Simulation summary

We ran GGA-PBEsol on BaSrPbV2O8 in R3m and found that its unit cell volume (hexagonal axes) is 575.0 Å³ and its number of atoms in the cell is 39.
When CuTcPa<sub>2</sub> in Fm-3m, #225 is calculated with r²SCAN, the unit cell volume is 317.8 Å³ and the number of formula units Z is 4.
We ran GGA-PBE on delafossite CuYO<sub>2</sub> in R-3m, #166 and found that its unit cell volume (hexagonal axes) is 187.4 Å³ and its number of atoms in the cell is 12.
We ran MACE-MPA-0 (machine-learned potential) on Cd<sub>5</sub>ZnP<sub>2</sub>BiAs in Amm2, #38 and found that its unit cell volume (Z = 2) is 544.2 Å³ and its volume per atom is 27.21 Å³.
When Ta3CrO8 in Immm is calculated with SevenNet-l3i5 (machine-learned potential), the unit cell volume is 289.4 Å³ and the number of atoms in the cell is 24.
We ran r²SCAN+rVV10 on Bi<sub>3</sub>PbIn<sub>4</sub> in I4/mcm, #140 and found that its unit cell volume (Z = 4) is 930.6 Å³ and its volume per atom is 29.08 Å³.
We ran SevenNet-l3i5 (machine-learned potential) on Sn<sub>4</sub>PdIr<sub>2</sub> in R-3m, #166 and found that its unit cell volume (hexagonal axes) is 445.9 Å³ and its number of atoms in the cell is 21.
When Mg<sub>2</sub>GeSi<sub>2</sub>O<sub>8</sub> in C2/m, #12 is calculated with MACE-MPA-0 (machine-learned potential), the unit cell volume is 283.5 Å³ and the number of formula units Z is 2.
When Al<sub>4</sub>YSr in I-4m2, #119 is calculated with HISS, the unit cell volume is 296.5 Å³ and the number of formula units Z is 2.
When In in Fm-3m is calculated with PET-MAD-S 1.6 (machine-learned potential), the unit cell volume is 103.9 Å³ and the number of atoms in the cell is 4.
We ran HSE03 on Mg<sub>2</sub>Ca<sub>2</sub>AsTe<sub>2</sub>Cl in Imm2, #44 and found that its unit cell volume (Z = 2) is 437.7 Å³ and its volume per atom is 27.35 Å³.
When Zr3Zn4Si2 in P-62m is calculated with OFR2, the unit cell volume is 145.9 Å³ and the number of atoms in the cell is 9.
We ran r²SCAN on Sr<sub>3</sub>STe<sub>2</sub> in P-3m1, #164 and found that its unit cell volume (6 atoms) is 204.9 Å³ and its volume per atom is 34.15 Å³.
We ran r²SCAN on ordered Nb<sub>3</sub>In<sub>0.75</sub>Ga<sub>0.25</sub> in Pmmm, #47 and found that its unit cell volume is 293.3 Å³, its number of atoms in the cell is 16 and its volume per atom is 18.33 Å³.
We ran MACE-MPA-0 (machine-learned potential) on GaGe in I-4m2, #119 and found that its unit cell volume is 76.60 Å³ and its number of atoms in the cell is 4.
When B19 PtTi is calculated with optB86b-vdW, the unit cell volume is 61.50 Å³ and the number of atoms in the cell is 4.
When Zn<sub>2</sub>Cd<sub>3</sub>S<sub>2</sub>Te<sub>3</sub> in Imm2, #44 is calculated with PET-MAD-S 1.6 (machine-learned potential), the unit cell volume is 564.8 Å³, the number of formula units Z is 2 and the volume per atom is 28.24 Å³.
When B2 LaMg in Pm-3m is calculated with PBE+D3, the unit cell volume (Z = 1) is 59.34 Å³.
When VZrF<sub>6</sub> in R-3, #148 is calculated with r²SCAN+U, the unit cell volume (hexagonal axes) is 404.4 Å³ and the number of formula units Z is 3.
We ran r²SCAN on Bi<sub>2</sub>GaBa in C2/m, #12 and found that its unit cell volume (Z = 4) is 563.8 Å³.
When Ta2O5 in Cmmm is calculated with PET-OMat-S (machine-learned potential), the unit cell volume is 197.9 Å³ and the number of formula units Z is 2.
We ran HSE on BaCoS<sub>2</sub>O<sub>8</sub> in R-3, #148 and found that its unit cell volume (hexagonal axes) is 465.8 Å³ and its number of formula units Z is 3.
We ran GGA-PBE on PbGe<sub>9</sub> in Cm, #8 and found that its unit cell volume is 512.2 Å³, its number of atoms in the cell is 20 and its volume per atom is 25.61 Å³.
We ran r²SCAN on Cu<sub>3</sub>Er<sub>2</sub>CsSe<sub>5</sub> in Cmcm, #63 and found that its unit cell volume is 1029 Å³ and its number of formula units Z is 4.